First-principles data

* rhombohedral Pd₅PbGa (R3m): SevenNet-l3i5 (machine-learned potential) unit cell volume (hexagonal axes, Z = 3) 348.0 Å³, volume per atom 16.57 Å³